First-principles data

According to revPBE+D3, Heusler SnZrPd$_2$ has a cell volume V (Z = 4) of 277.0 Å³.
At the hybrid DFT (HSE06) level, Ti$_4$O$_7$ in #2 shows a unit-cell volume of 234.3 Å³ and a number of formula units Z of 2.
At the DFT (r2SCAN) level, Y5Ga2Bi2 in Cmce shows a unit cell volume of 995.0 Å³, a number of atoms in the cell of 36 and a volume per atom of 27.64 Å³.
According to PBE+U, CuMnVO4 in Cmcm has a volume of the conventional unit cell (Z = 4) of 339.4 Å³.
At the DFT (r2SCAN) level, Ir$_2$YBa$_3$O$_9$ in #164 shows a volume of the unit cell (Z = 1) of 210.3 Å³.
According to LC-ωPBE, Au2GeSSe2 in Cmc21 (remark: doubtful: it relaxed to a cell whose proportions differ from the given one's by over 8%) has a unit-cell volume of 688.8 Å³ and a number of formula units Z of 4.
According to DFT (r2SCAN), YCo5 in Imma has a unit cell volume of 331.0 Å³ and a number of formula units Z of 4.
According to DFT (r2SCAN), Pu$_4$CeO$_{10}$ in #139 has a unit cell volume (30 atoms) of 395.7 Å³.
At the DFT (r2SCAN) level, Ir$_2$Hg$_2$O$_7$ in #227 shows a conventional cell volume of 1064 Å³ and a number of formula units Z of 8.
At the DFT (PBEsol) level, Hg$_3$Ag$_7$HfCa in #6 shows a unit cell volume (Z = 1) of 227.8 Å³ and a volume per atom of 18.99 Å³.
At the DFT (PBE) level, GaAu in #62 shows a cell volume of 147.5 Å³ and a number of formula units Z of 4.
At the r2SCAN+SOC level, Mo$_2$W$_2$Nb$_3$ in #166 shows a volume of the conventional unit cell (hexagonal axes) of 347.7 Å³ and a number of formula units Z of 3.